DFT results

- In2O(PO4) (P-1): r2SCAN elastic constant (C11) 172 GPa, elastic constant (C12) 65.0 GPa, elastic constant (C13) 62.6 GPa, elastic constant (C22) 235 GPa, elastic constant (C23) 53.9 GPa, elastic constant (C33) 152 GPa
- Au2Cs3KSb2 (Pm): r²SCAN+rVV10 electron density of states mass 0.54 m_e, effective density of conduction states at 300 K 1e+19 per cm³, distance to the next conduction band 0.43 eV, hole mass 1.9 m_e, hole density of states mass 1.9 m_e, effective density of valence states at 300 K 6.7e+19 per cm³
- Pt2CuZn3 (P-3m1): r2SCAN electrons per atom (filled shells, Pt 5d) 9.4, band centre from the Fermi level (filled shells, Pt 5d) -3.58 eV, electrons per atom (filled shells, Cu 3d) 9.8, band centre from the Fermi level (filled shells, Cu 3d) -3.13 eV, electrons per atom (filled shells, Zn 3d) 10, band centre from the Fermi level (filled shells, Zn 3d) -7.60 eV
- Hf2MgSc3 (P4/mmm): r2SCAN interband ε2 (3 eV) 10, interband ε2 (5 eV) 6.3
- Na5Y4Si4O16F (I-4): r2SCAN electron density of states mass 0.53 m_e, effective density of conduction states at 300 K 9.8e+18 per cm³, distance to the next conduction band 0.83 eV, hole mass 9.7 m_e, hole density of states mass 11 m_e, effective density of valence states at 300 K 9.7e+20 per cm³
- BiCsF6Pd (Cm): HSE06 calculated band gap 3.43 eV
- cubic KZnF3(100) on a tetragonal Cu2CdSnS4(001) substrate: r²SCAN+rVV10 with HSE06 band edges valence offset (film less substrate) -2.33 eV, conduction offset (film less substrate) 2.97 eV
- FMo2O7Sc (P2/c): r2SCAN rms displacement along one axis at 298 K (Sc) 0.070 Å, rms displacement along one axis at 298 K (Mo) 0.065 Å, rms displacement along one axis at 298 K (O) 0.095 Å, rms displacement along one axis at 298 K (F) 0.116 Å
- InTa4 (C2/m): r2SCAN interband ε2 (3 eV) 17, interband ε2 (5 eV) 14
- Ag2BaCuF6 (P2_1/c): r2SCAN effective density of valence states at 300 K 2.7e+20 per cm³, distance to the next valence band of its spin 0.00 eV, distance to the valence top of the other spin 0.04 eV
- Mg24S32TiZn7 (Pm-3m): PBEsol (remark: the magnetic order is undecided) largest atomic moment 0.75 μB, magnetisation 0.01 T, size of the spin polarisation at Fermi level 84 %, lead of parallel spins over the best other order 1 meV per magnetic atom
- AlCu4 (R-3m), +5.4% [0001]/[11-20] shear strain: PBEsol mean distance to the nearest neighbour 2.474 Å, shortest distance from Cu to its first shell of neighbours 2.459 Å, longest distance from Cu to its first shell of neighbours 2.629 Å
- MnRu5Ga4 (P4/mmm): BEEF-vdW density of states within about 0.2 eV of the Fermi level 0.775 states/eV per atom, spin polarisation near the Fermi level 18.79 %, largest spin moment on one atom 2.800 μB
- WMoSe4 (P-6m2), Nb on W's site: r²SCAN+rVV10 with HSE06 band edges transition level above valence band (0/-1) 0.09 eV, transition level below conduction band (0/-1) 1.33 eV
- BaSiF (R-3m): r2SCAN field gradient Vzz (Ba) -0.65 ×10²¹ V/m², field gradient's asymmetry (Ba) 0.00, quadrupole coupling size (Ba) 3.73 MHz, highest NQR line (Ba) 1.86 MHz, field gradient Vzz (Si) -3.87 ×10²¹ V/m², field gradient's asymmetry (Si) 0.00
- WAl5 (P6322), Ir substituting for W, 1 in 8: HSE06 density of states within about 0.4 eV of the Fermi level 0.179 states/eV per atom